Computed values

* Th4CmO10 (space group I4/mmm): r²SCAN sizes of spin moments (with spin-orbit coupling, Cm) 5.68 μB
* KGaPaBr6 (space group P-31c): r2SCAN+rVV10 sizes of spin moments (with spin-orbit coupling, Pa) 0.90 μB, net spin moment (with spin-orbit coupling) 0.93 μB per formula unit
* SrCaNiWO6 (space group Pc): r2SCAN+U sizes of spin moments (with spin-orbit coupling, Ni) 1.71 μB
* Rb3PaU2As6 (space group C2/m): r2SCAN+rVV10 sizes of spin moments (with spin-orbit coupling, U) 1.48 μB
* LuCmN2 (space group R-3m): r²SCAN sizes of spin moments (with spin-orbit coupling, Cm) 6.26 μB, net spin moment (with spin-orbit coupling) 6.82 μB per formula unit
* LaY2Sn (space group P4/mmm): r²SCAN sizes of spin moments (with spin-orbit coupling, La) 0.28 μB, sizes of spin moments (with spin-orbit coupling, Y) 0.36 μB, net spin moment (with spin-orbit coupling) 1.57 μB per formula unit
* Ca2Ir2Zn (space group Immm): r²SCAN sizes of spin moments (with spin-orbit coupling, Ir) 0.16 μB
* HgUI6 (space group P-1): r2SCAN+rVV10 sizes of spin moments (with spin-orbit coupling, U) 1.95 μB, net spin moment (with spin-orbit coupling) 1.93 μB per formula unit
* Tl2GaCrF6 (space group Pmmn): r2SCAN+U sizes of spin moments (with spin-orbit coupling, Cr) 2.39 μB, net spin moment (with spin-orbit coupling) 3.00 μB per formula unit
* HfFeAl3 (space group Pnma): r²SCAN sizes of spin moments (with spin-orbit coupling, Fe) 1.73 μB
* LiBa3Re2O9 (space group P-3m1): r²SCAN sizes of spin moments (with spin-orbit coupling, Re) 0.33 μB
* Tl3NpI2Br6 (space group C2/m): r2SCAN+U sizes of spin moments (with spin-orbit coupling, Np) 2.85 μB, sizes of spin moments (with spin-orbit coupling, I) 0.01 μB